Calculated properties

formula & space group & case & theory & result \\
\hline
PbSn3Te4 & Cmmm & (110) surface, ending in half a plane of PbSn over 2 Te & r2SCAN+rVV10 & outward relaxation of surface Sn atoms relative to the slab center -0.41 Å; outward relaxation of surface Pb atoms relative to the slab center -0.32 Å \\
Ga$_4$Al$_5$ & No. 65 & (1 0 0) face, Ga$_2$Al-terminated, with 3 Al beneath & r²SCAN & outward relaxation of surface Al atoms relative to the slab center -0.02 Å; outward relaxation of surface Ga atoms relative to the slab center -0.12 Å \\
YSnF$_7$ & No. 14 & (0 0 1) face, F-terminated, with F, F (out of SnF), Sn (out of SnF) and 2 F beneath & r²SCAN & outward relaxation of surface F atoms relative to the slab center 0.07 Å \\
Ho2Sn2O7 & Fd-3m & (110) surface, ending in half a plane of O over half a plane of HoSn, half a plane of O and HoSnO3 & r²SCAN & outward relaxation of surface O atoms relative to the slab center -0.13 Å \\
BaAg & No. 62 & (1 0 0) face, Ba-terminated, with Ag beneath & r²SCAN & outward relaxation of surface Ba atoms relative to the slab center -0.10 Å \\
C15 NdPt$_2$ & - & (3 3 1) face, terminated by a half-occupied layer of Pt, with Nd beneath & r²SCAN & outward relaxation of surface Pt atoms relative to the slab center -0.27 Å \\
EuPt$_4$In & No. 216 & (1 0 0) face, terminated by a half-occupied layer of In, with 2 Pt beneath & r²SCAN & outward relaxation of surface In atoms relative to the slab center -0.25 Å \\
BaFe$_2$IrO$_6$(O$_2$) & No. 2 & (0 0 1) face, terminated by a half-occupied layer of Ba, with O beneath & r²SCAN & outward relaxation of surface Ba atoms relative to the slab center -0.24 Å \\
Y$_5$Si$_4$ & No. 62 & (0 1 0) face, Si-terminated, with Y beneath & r²SCAN & outward relaxation of surface Si atoms relative to the slab center -0.14 Å \\
Ca2YGa8 & Immm & (100) surface, ending in Ca2YGa8 over Ca2YGa8 & r²SCAN & outward relaxation of surface Ca atoms relative to the slab center -0.02 Å; outward relaxation of surface Y atoms relative to the slab center -0.11 Å \\
Cd(NH$_3$)$_2$B$_6$O$_{10}$N$_2$H$_6$ & No. 43 & (0 1 0) face, H-terminated, with 2 H, N, H, H and N beneath & r2SCAN+rVV10 & outward relaxation of surface H atoms relative to the slab center -0.01 Å \\
Sr$_2$CrReO$_6$ (strontium chromium rhenium oxide) & No. 225 & (1 1 1) face, terminated by a half-occupied layer of Cr, with SrO$_3$ beneath & r²SCAN & outward relaxation of surface Cr atoms relative to the slab center -0.31 Å \\
Cu$_2$CdSiS$_4$ & No. 31 & (1 2 0) face, CuS-terminated, with CdS and S beneath & r²SCAN & outward relaxation of surface Cu atoms relative to the slab center -0.56 Å; outward relaxation of surface S atoms relative to the slab center 0.03 Å \\
La$_5$Bi$_3$ & No. 193 & (10-11) face, terminated by a half-occupied layer of La, with Bi beneath & r2SCAN+rVV10 & outward relaxation of surface La atoms relative to the slab center -0.33 Å \\
Ba$_2$SiTe$_2$Se$_2$ & No. 11 & (0 1 1) face, BaTe-terminated, with Se beneath & r2SCAN+rVV10 & outward relaxation of surface Ba atoms relative to the slab center -0.32 Å; outward relaxation of surface Te atoms relative to the slab center 0.00 Å \\
YPdSi & Pmmn & (001) surface, ending in Pd over Si & r²SCAN & outward relaxation of surface Pd atoms relative to the slab center -0.23 Å \\
CaV$_2$O$_4$ & No. 70 & (0 0 1) face, terminated by a half-occupied layer of Ca, with 2 O beneath & r2SCAN+U & outward relaxation of surface Ca atoms relative to the slab center -1.28 Å \\
Fe$_5$O$_8$ & No. 12 & (1 1 1) face, O-terminated, with Fe$_2$O$_2$, O and Fe beneath & r²SCAN & outward relaxation of surface O atoms relative to the slab center 0.04 Å \\
BiMg$_2$O$_2$(PO$_4$) & No. 63 & (0 1 0) face, terminated by 2 O, with P beneath & r²SCAN & outward relaxation of surface O atoms relative to the slab center -0.40 Å \\
Rh$_3$P$_2$ & No. 115 & (1 0 0) face, terminated by a half-occupied layer of RhP, with Rh$_2$P beneath & r²SCAN & outward relaxation of surface Rh atoms relative to the slab center -0.21 Å; outward relaxation of surface P atoms relative to the slab center -0.21 Å \\
Ba$_5$TeSe$_4$ & No. 71 & (1 0 5) face, Ba$_5$TeSe$_4$-terminated, with Ba$_5$TeSe$_4$ beneath & r2SCAN+rVV10 & outward relaxation of surface Se atoms relative to the slab center -0.06 Å; outward relaxation of surface Te atoms relative to the slab center 0.17 Å \\
CrB-type NbB & Cmcm & (010) surface, ending in Nb over B & r²SCAN & outward relaxation of surface Nb atoms relative to the slab center -0.02 Å \\
Mg2Si & Fm-3m & (110) surface, ending in half a plane of Mg2Si over Mg2Si & r²SCAN & outward relaxation of surface Mg atoms relative to the slab center -0.12 Å; outward relaxation of surface Si atoms relative to the slab center 0.02 Å \\
α-PbAlO(BO$_3$) & - & (0 0 1) face, O-terminated, with Pb, B, 2 O, O and 2 Al beneath & r²SCAN & outward relaxation of surface O atoms relative to the slab center 0.11 Å \\